Computed values

Calculations on V2W9Sn (I4/mmm) with r2SCAN (remark: the magnetic order is undecided) yield a total magnetic moment per formula unit of 0.00 μB. With r2SCAN+rVV10, we obtain for Mn(NO3)2 (Pa-3) a total magnetic moment per formula unit of 0.00 μB.